First-principles data

InNa2CsBr6 in R3, #146 | r2SCAN+rVV10 | absolute value of eQV_zz/h at the indium nucleus 23.8 MHz | frequency of the uppermost In NQR line 3.96 MHz